According to DFT (PBE), Nb₂RuB₂ (P4/mnc, No. 128) has a unit-cell volume (20 atoms) of 238.8 Å³. At the DFT (PBEsol) level, SmMnGe (P4/nmm, No. 129) shows a unit-cell volume of 115.0 Å³ and a number of formula units Z of 2. At the CHGNet 0.3.0 (machine-learned potential) level, LiCrS₂ (P-3m1, No. 164) (remark: not the ground state) shows a unit-cell volume (Z = 1) of 64.18 Å³ and a volume per atom of 16.04 Å³. According to HSEsol, Au₂In₂SnBi (Cm, No. 8) has a unit-cell volume (Z = 2) of 295.4 Å³. At the HISS level, PtPdNi₄ (F-43m, No. 216) shows a unit-cell volume (Z = 4) of 296.3 Å³. According to DFT (PBEsol), Fe2CoPd (P4/mmm) has a unit-cell volume of 48.24 Å³ and a number of atoms in the cell of 4. According to HSE06+D3(BJ), In2Si2Te3S3 (Cm) has a unit-cell volume of 498.7 Å³ and a number of formula units Z of 2. At the r2SCAN meta-GGA level, BaPbTi₂O₆ (Amm2, No. 38) shows a unit-cell volume (20 atoms) of 260.8 Å³. At the r2SCAN meta-GGA level, Ba₄CuPdSi₆ (Fmm2, No. 42) shows a unit-cell volume of 1225 Å³, a number of formula units Z of 4 and a volume per atom of 25.52 Å³. At the DFT-LDA level, Sn₃PbSe₂Te₂ (I4/mmm, No. 139) shows a unit-cell volume (Z = 2) of 453.6 Å³. According to TPSS, zinc-blende boron nitride has a unit-cell volume of 47.64 Å³, a number of formula units Z of 4 and a volume per atom of 5.955 Å³. At the DFT (PBE) level, TiSi (titanium monosilicide) (Cmmm, No. 65) shows a unit-cell volume of 58.40 Å³ and a number of atoms in the cell of 4.